Simulation summary

Calculations on GaNiPd2 (P4/mmm) with PET-OMat-S (machine-learned potential) (remark: without LO-TO splitting) yield a highest zone-center phonon of 225 cm⁻¹. Calculations on AsBa2BiO6 (Fm-3m) with DFT-r2SCAN (remark: without LO-TO splitting) yield a highest zone-center phonon of 694 cm⁻¹. With DFT-HSE06, we obtain for MoTiAl2 (P4/mmm) (remark: doubtful: differences from other cells or methods may come from unequal k-meshes, smearings or other settings; without LO-TO splitting) a highest zone-center phonon of 360 cm⁻¹. Calculations on Cu2In2MgS5 (Cm) (+1.5% biaxial strain in the (010) plane) with PET-OMAD-S+D3(BJ) (machine-learned potential) (remark: without LO-TO splitting) yield a highest zone-center phonon of 384 cm⁻¹. Calculations on Au4AgIn (C2/m) with MACE-MPA-0 (machine-learned potential) (remark: without LO-TO splitting) yield a highest zone-center phonon of 136 cm⁻¹. With DFT-r2SCAN, we obtain for La2O5Sn (Pnma) (remark: without LO-TO splitting) a highest zone-center phonon of 700 cm⁻¹. Calculations on BaO6Pt2Zn (Amm2) with DFT-r2SCAN (remark: without LO-TO splitting) yield a highest zone-center phonon of 692 cm⁻¹. Calculations on C12H8CoN10 (C2/m) with r2SCAN+rVV10 (remark: has imaginary modes; without LO-TO splitting) yield a highest zone-center phonon of 3252 cm⁻¹.